First-principles data

r²SCAN gives LaPd4Sn2 (I4/mcm) a minimum Pd–Sn interatomic distance of 2.69 Å and a minimum La–Pd interatomic distance of 3.18 Å.
r²SCAN gives tetragonal ordered Ba$_{2}$Mg$_{0.5}$Cd$_{0.5}$ (P4/mmm) an occupation n_5p per Ba atom of 6.0, a barium 5p band centre (filled states only, Fermi level at zero) of -14.50 eV, an occupation n_4d per Cd atom of 10 and a cadmium 4d band centre (filled states only, Fermi level at zero) of -8.88 eV.
PBEsol+DMFT at 600 K with a fixed double counting, paramagnetic gives orthorhombic Lu$_{2}$RuB$_{6}$ (Pbam) a DMFT gap in the paramagnetic phase of 0.0 eV, a DMFT quasiparticle mass enhancement m*/m$_{b}$ of 1.00, a Sommerfeld constant per formula unit calculated within DMFT of 2.1 mJ/(mol K²), a maximum instantaneous local moment along a single axis (DMFT) of 1.48 Bohr magnetons and a largest long-lived local moment of the paramagnet along a single axis from dynamical mean-field theory of 0.00 Bohr magnetons.
r²SCAN gives tetragonal HfCo$_{2}$Pd (P4/mmm) a V$_{zz}$ at the Hf nucleus of 0.34 ×10²¹ V/m², an asymmetry parameter of the electric field gradient at Hf of 0.00, a Hf quadrupolar coupling constant C$_{Q}$ (absolute value) of 28.0 MHz, a highest zero-field quadrupole resonance frequency of the Hf nuclei of 6.00 MHz, a V$_{zz}$ at the Co nucleus of 4.43 ×10²¹ V/m² and an asymmetry parameter of the electric field gradient at Co of 0.13.
HSE06 gives C8H2Cl2O4Zn (P21/c) a calculated direct band gap of 4.00 eV and a calculated E$_{gap}$ with SO coupling of 4.00 eV.
r2SCAN+SOC predicts that cubic HfTcPtAl (F$\bar{4}$3m) has a valence-band spin splitting of 17 meV and a conduction-band spin splitting of 7 meV.
PBE0 predicts that a F dopant on an O site complexed with a Si vacancy in α-quartz silicon dioxide (remark: F_O–v_Si(-3) may not be converged) has a (-2/-3) charge transition level above the VBM of 5.26 eV.
HSE06+BSE gives trigonal ordered In$_{0.5}$Al$_{0.5}$MoO$_{4}$ (P$\bar{3}$m1) ((0001) biaxial strain, ε = +1%) an exciton binding energy (lowest direct state) of 1.124 eV, an energy of the lowest optically active exciton of 3.127 eV and a refractive index at 589 nm including excitonic effects of 2.167.
Experimentally, La2Rh3Si5 (Ibam) has a superconducting temperature of 4.45 K (oI40 (Co3Si5U2 type)). r²SCAN gives orthorhombic La$_{2}$Rh$_{3}$Si$_{5}$ (Ibam) an Eliashberg coupling constant λ of 0.65, a relative contribution of the three lowest phonon branches to λ of 21 %, a critical temperature for superconductivity of 3.4 K, a T$_{c}$ (anisotropic) of 3.7 K, a critical temperature T$_{c}$ estimated with McMillan's equation of 3.9 K and a Tc (Allen-Dynes) of 4.0 K.
r²SCAN gives the (10$\bar{1}$7) surface plane of rhombohedral CrB$_{3}$ (R$\bar{3}$m) (non-spin-polarized) an E$_{surf}$ of 2.62 J/m^2.
r2SCAN+rVV10 predicts that CsAuI2Br (I4/mmm) has a calculated E$_{gap}$ of 0.52 eV.
r2SCAN with HSE06 band edges predicts that Se on Zn's site in Zn2SeS (P-4m2) has a (-1/-2) charge transition level above the VBM of 2.02 eV and a (-1/-2) charge transition level below the CBM of 0.73 eV.
HSE06 predicts that electron carriers in hexagonal SmAuSn (P6$_{3}$mc) has a thermoelectric power at 900 K and a carrier density of 1e+18 cm⁻³ of -15 μV K⁻¹, a thermoelectric power at 900 K and a carrier density of 1e+19 cm⁻³ of -16 μV K⁻¹, a thermoelectric power at 900 K and a carrier density of 1e+20 cm⁻³ of -23 μV K⁻¹ and a thermoelectric power at 900 K and a carrier density of 1e+21 cm⁻³ of -55 μV K⁻¹.
r²SCAN gives monoclinic Pd$_{3}$Si (C2/m) an interband part of Im ε(ω) at a photon energy of 3 eV of 12 and an interband part of Im ε(ω) at a photon energy of 5 eV of 6.8.
r²SCAN predicts that tetragonal Rh$_{5}$CuIn$_{4}$ (P4/mmm) has a worst-axis resistivity scaling figure of merit ρ$_{0}$ × λ of 33.6 ×10⁻¹⁶ Ω m².
HSE06 gives Ca2ReNi2 (C2/m) a density of states N(E) averaged over approximately E$_{F}$ ± 0.4 eV of 0.588 states/eV per atom.
r2SCAN+rVV10 gives a film of C2/m indium germanate (010) on Fd$\bar{3}$m carbon (111) a shortest distance across the interface of 1.46 Å.
GGA-PBEsol gives trigonal Ga$_{4}$NSb$_{3}$ (P3m1) a volume per atom of 24.0 Å³/atom.
r2SCAN+U gives tetragonal PbCrF$_{4}$ (I4/mcm) an opposite-spin valence band edge below the VBM of 2.09 eV and a CBM offset between the two spin channels of 0.30 eV.
r2SCAN and r2SCAN+rVV10 gives tetragonal barium hexafluorophosphate (Ba(PF$_{6}$)$_{2}$) (P$\bar{4}$m2) (remark: signs depend on the cell's orientation) an electro-optic tensor element r$_{51}$ of 2.37 pm/V and an electro-optic tensor element r$_{13}$ of 1.33 pm/V.
r2SCAN+rVV10 gives tetragonal AgMg$_{2}$AlSe$_{4}$ (I$\bar{4}$2m) (remark: without LO-TO splitting) a highest Γ-point phonon frequency of 360 cm^-1.
HSE06 predicts that a Ge dopant on a Si site in beta-trisilicon tetranitride (P6$_{3}$/m) (remark: shallow levels aren't counted) has a highest stable charge state q$_{max}$ of 0 e and a minimum stable charge of -2 e.
r2SCAN+rVV10 gives tetragonal NaTl$_{2}$NbSe$_{4}$ (I$\bar{4}$) an in-plane (ab) electron effective mass of 2.5 m_e and a m$_{e}$*[001] of 1.5 m_e.
r²SCAN predicts that rhombohedral HfNb$_{3}$O$_{8}$ (R$\bar{3}$m) ((0001) biaxial strain, ε = +2%) has a unit cell dimension a of 3.658 Å, a length of lattice vector c of 32.56 Å, a theoretical density of 7.728 g cm⁻³, a mean NN distance of 2.105 Å, a smallest first-neighbour distance of hafnium of 2.141 Å and a longest Hf bond length in the first coordination shell of 2.222 Å.